{"compound": "stannite Cu2MnSnSe4", "space_group": "I-42m", "system": "+2% biaxial strain in the (001) plane", "method": "r²SCAN", "lowest optical-branch frequency at the BZ center (negative for an imaginary mode) [1/cm]": 55.32}
{"compound": "hexagonal NbAu2(11-20)/AlB2-type yttrium disilicide (10-10)", "method": "r2SCAN+rVV10", "ideal work of separation [J/m2]": 2.96, "minimum interfacial distance [angstrom]": 2.35, "Φ(NbAu2) − Φ(YSi2) [eV]": 0.66}
{"compound": "Hf2RuAl3", "space_group": "P63/mmc", "method": "r²SCAN", "d(log moment)/d(log volume)": 2.01, "bulk modulus under hydrostatic loading [GPa]": 155}
{"compound": "TmNiSb", "space_group": "F-43m", "system": "holes", "method": "HSE", "thermopower at 300 K for a doping level of 1e+18 cm⁻³ [uV/K]": 441, "thermopower at 300 K for a doping level of 1e+19 cm⁻³ [uV/K]": 247, "thermopower at 300 K for a doping level of 1e+20 cm⁻³ [uV/K]": 89, "thermopower at 300 K for a doping level of 1e+21 cm⁻³ [uV/K]": 23}
{"compound": "Pt2AgSn", "space_group": "P4/mmm", "method": "r²SCAN", "plasma energy [eV]": 6.19, "v_F,rms [×10⁵ m/s]": 8.96, "ρ_0λ product [×10⁻¹⁶ Ω m²]": 11.9, "lowest plasma frequency ω_p [eV]": 5.25, "maximum plasma energy ħω_p [eV]": 7.74, "resistivity × MFP along the best axis [×10⁻¹⁶ Ω m²]": 7.61}
{"compound": "skutterudite iridium triarsenide", "system": "(310)-oriented surface, top layer half a layer of Ir, then As", "method": "r²SCAN", "calculated E_g(surface) [eV]": 0.00}
{"compound": "La2Rh4Sn3Bi", "space_group": "P-4m2", "method": "r²SCAN", "⟨V_Bader⟩(La) [Å^3]": 22.9, "⟨V_Bader⟩(Rh) [Å^3]": 22.4, "⟨V_Bader⟩(Sn) [Å^3]": 21.2, "⟨V_Bader⟩(Bi) [Å^3]": 23.7}
{"compound": "Al0.75Ga0.25As0.25Sb0.75/indium arsenide heterojunction (substrate: InAs(001))", "method": "HSE06 with spin–orbit coupling", "CBM of InAs relative to Al0.75Ga0.25As0.25Sb0.75 [eV]": -1.256, "VBM of Al0.75Ga0.25As0.25Sb0.75 relative to InAs [eV]": 0.198, "calculated energy gap of Al0.75Ga0.25As0.25Sb0.75 [eV]": 1.358, "calculated energy gap of InAs [eV]": 0.300}
{"compound": "Hf3Zr2N4", "space_group": "C2/m", "method": "r²SCAN", "formation energy per atom [eV per atom]": -1.7}
{"compound": "wurtzite gallium nitride", "space_group": "P63mc", "system": "vacancy–P defect pair (VN–PN)", "method": "r²SCAN", "pairing energy (positive if bound) for P_N⁰ + V_N⁺³ → (P_N-V_N)⁺³ [eV]": 0.31, "pairing energy (positive if bound) for P_N⁰ + V_N⁺¹ → (P_N-V_N)⁺¹ [eV]": 0.30, "pairing energy (positive if bound) for P_N⁰ + V_N⁰ → (P_N-V_N)⁰ [eV]": 0.66, "pairing energy (positive if bound) for P_N⁰ + V_N⁻¹ → (P_N-V_N)⁻¹ [eV]": 1.00}
{"compound": "L12 TaIr3", "space_group": "Pm-3m", "method": "r²SCAN", "T_c (μ* = 0.10) [K]": 0.00, "T_c (μ* = 0.16) [K]": 0.00}
{"compound": "3R-tungsten disulfide", "system": "[11-20]–[1-100] shear strain: +1.2%", "method": "r2SCAN+D3(BJ)", "lowest optical-branch frequency at the BZ center (negative for an imaginary mode) [1/cm]": 299.0}